formula; symmetry; theory; result
NbW3; Fm-3m, no. 225; PET-MAD-S 1.6 (machine-learned potential); "volume of the conventional unit cell 263.0 Å³; number of atoms in the cell 16"
TaW8; I4/mmm, no. 139; DFT-r2SCAN; "volume of the unit cell (Z = 2) 290.2 Å³; volume per atom 16.12 Å³"
Sr2FeO2F2; I4/mmm; DFT-PBEsol; "unit cell volume 197.9 Å³; number of atoms in the cell 14"
NTeZr; R-3m, no. 166; DFT-r2SCAN; "unit cell volume (hexagonal axes, 18 atoms) 384.7 Å³; volume per atom 21.37 Å³"
CsGaCr2O8; P-3m1; DFT-r2SCAN; volume of the unit cell (Z = 1) 205.1 Å³
Ag3PdSc4; P4/mmm, no. 123; PET-OMat-S (machine-learned potential); "volume of the conventional unit cell (8 atoms) 158.3 Å³; volume per atom 19.79 Å³"
In4NP3; P-43m, no. 215; PET-OMAD-S (machine-learned potential); unit-cell volume (Z = 1) 180.8 Å³
Hf2N8Sn3Zr; C2/m, no. 12; DFT-PBEsol; unit cell volume (28 atoms) 370.0 Å³